We ran r2SCAN on As$_{2}$CsO$_{8}$Ru (P$\bar{3}$) and found that its energy above hull is 23 meV/atom, its cohesive energy is 4.31 eV/atom and its density is 4.24 g/cm³. We ran r2SCAN on BSc$_{3}$Se$_{6}$ (Cmc2$_{1}$) and found that its energy above hull is 122 meV/atom, its cohesive energy is 4.75 eV/atom and its density is 4.75 g/cm³. When Co$_{2}$O$_{6}$SbSc (R3) is calculated with r2SCAN+U, the energy above hull is 6 meV/atom, the density is 5.68 g/cm³ and the formation energy with spin-orbit coupling is -2.100 eV/atom. We ran r2SCAN on AsCdCsO$_{4}$ (P2$_{1}$/m) and found that its energy above hull is 23 meV/atom, its cohesive energy is 3.90 eV/atom and its density is 5.02 g/cm³. We ran r2SCAN on O$_{4}$Rb$_{2}$SnSr (I$\bar{4}$) and found that its energy above hull is 68 meV/atom, its cohesive energy is 4.24 eV/atom, its density is 4.24 g/cm³ and its formation energy with spin-orbit coupling is -1.998 eV/atom. When YBiO4 (C2/c) is calculated with r2SCAN, the energy above hull is 0.0 meV/atom, the cohesive energy is 5.16 eV/atom, the density is 7.59 g/cm³ and the formation energy with spin-orbit coupling is -2.129 eV/atom. In the lab, Cu3H2Mo2O10 (lindgrenite, P21/c) shows a density of 4.26 g/cm³. We ran r2SCAN on Cu$_{3}$H$_{2}$Mo$_{2}$O$_{10}$ (P$\bar{1}$) and found that its energy above hull is 0.0 meV/atom, its cohesive energy is 4.74 eV/atom and its density is 4.36 g/cm³. We ran r2SCAN on Li$_{4}$N$_{2}$Yb (I4$_{1}$/amd) and found that its energy above hull is 58 meV/atom, its cohesive energy is 3.20 eV/atom, its density is 4.39 g/cm³ and its formation energy with spin-orbit coupling is -0.652 eV/atom. When AgCl$_{8}$K$_{2}$U (P2/m) is calculated with r2SCAN+U, the energy above hull is 46 meV/atom and the density is 2.88 g/cm³. When SrRhF6 (R-3) is calculated with r2SCAN, the energy above hull is 36 meV/atom, the cohesive energy is 4.24 eV/atom and the density is 4.09 g/cm³. Experiment gives CaMoO4 (I41/a) a density of 4.35 g/cm³ (tetragonal, 298 K). We ran r2SCAN on powellite (CaMoO$_{4}$) and found that its energy above hull is 0.0 meV/atom, its cohesive energy is 5.93 eV/atom and its density is 4.27 g/cm³. When Li$_{2}$C$_{6}$H$_{4}$O$_{8}$S$_{2}$·2H$_{2}$O (P$\bar{1}$) is calculated with r2SCAN+rVV10, the energy above hull is 126 meV/atom, the cohesive energy is 4.67 eV/atom and the density is 1.97 g/cm³. We ran r2SCAN on Ac$_{2}$As$_{2}$N$_{2}$U (C2/m) and found that its energy above hull is 12 meV/atom, its cohesive energy is 5.65 eV/atom, its density is 8.87 g/cm³ and its formation energy with spin-orbit coupling is -1.688 eV/atom. When PdS6Br2 (P-1) is calculated with r2SCAN+rVV10, the energy above hull is 10 meV/atom, the cohesive energy is 3.01 eV/atom and the density is 3.58 g/cm³. We ran r2SCAN on Ac$_{2}$O$_{6}$U (Immm) and found that its energy above hull is 0.0 meV/atom, its cohesive energy is 6.90 eV/atom, its density is 9.58 g/cm³ and its formation energy with spin-orbit coupling is -3.639 eV/atom. Measurements on O8ScSe2V (P21/c) find a density of 3.938 g/cm³ (α, calculated from X-ray cell). When O$_{8}$ScSe$_{2}$V (P2$_{1}$/c) is calculated with r2SCAN, the energy above hull is 0.0 meV/atom, the cohesive energy is 4.99 eV/atom and the density is 3.89 g/cm³.